DFT results

Sr2NiRh3Sb4 (P-4m2) was studied in r²SCAN, where its mean Sr Bader volume equals 18.7 Å³, its mean Ni Bader volume equals 16.6 Å³, its mean Rh Bader volume equals 22.3 Å³ and its mean Sb Bader volume equals 24.6 Å³.
Hf3Bi2Te2 (C2/m) was studied in r2SCAN+rVV10, where its mean Hf Bader volume equals 16.6 Å³, its mean Bi Bader volume equals 35.5 Å³ and its mean Te Bader volume equals 34.2 Å³.
Within r²SCAN, Au₂Cu₈Si (C2/m) is found to have a mean Cu Bader volume of 11.3 Å³, a mean Au Bader volume of 18.0 Å³ and a mean Si Bader volume of 13.4 Å³.
HfLa₂O₅ (C2/c) was studied in r²SCAN, where its mean La Bader volume equals 19.1 Å³, its mean Hf Bader volume equals 10.2 Å³ and its mean O Bader volume equals 14.7 Å³.
Within r2SCAN+U+rVV10, MnCu₅Br₁₂ (C2/m) is found to have a mean Cu Bader volume of 12.1 Å³, a mean Mn Bader volume of 12.1 Å³ and a mean Br Bader volume of 31.7 Å³.
C₁₀H₈B₂N₄F₄ (C2/m) was studied in r2SCAN+rVV10, where its mean C Bader volume equals 9.9 Å³, its mean H Bader volume equals 6.0 Å³, its mean B Bader volume equals 1.2 Å³, its mean N Bader volume equals 11.6 Å³ and its mean F Bader volume equals 16.6 Å³.
Within r²SCAN, NdCoGe3 (I4mm) is found to have a mean Nd Bader volume of 19.4 Å³, a mean Co Bader volume of 14.2 Å³ and a mean Ge Bader volume of 19.0 Å³.
YHgTl (P-3m1) was studied in r²SCAN, where its mean Y Bader volume equals 18.0 Å³, its mean Hg Bader volume equals 27.9 Å³ and its mean Tl Bader volume equals 31.5 Å³.
Within r²SCAN, AuZrSb₂ (Amm2) is found to have a mean Zr Bader volume of 15.1 Å³, a mean Au Bader volume of 23.1 Å³ and a mean Sb Bader volume of 27.0 Å³.
Within r²SCAN, Ti₃AuN₂ (P6₃/mmc) is found to have a mean Au Bader volume of 23.3 Å³, a mean Ti Bader volume of 8.8 Å³ and a mean N Bader volume of 11.4 Å³.
RbCuO (I4/mmm) was studied in r²SCAN, where its mean Rb Bader volume equals 27.5 Å³, its mean Cu Bader volume equals 21.8 Å³ and its mean O Bader volume equals 15.4 Å³.
RhLi₂Rb₂O₄ (C2/m) was studied in r²SCAN, where its mean Rb Bader volume equals 21.1 Å³, its mean Li Bader volume equals 2.7 Å³, its mean Rh Bader volume equals 11.8 Å³ and its mean O Bader volume equals 13.9 Å³.